Calculated properties

derived from HSE06, and from the study of a defect (r²SCAN, against HSE06's band edges, with one trapped carrier's self-interaction removed) gives a substitutional Ga impurity at the Ge site (GaGe) in tetragonal GeS2 (I-42d) a ΔE between dopant acceptor level E_A and nearest band edge of 0.85 eV.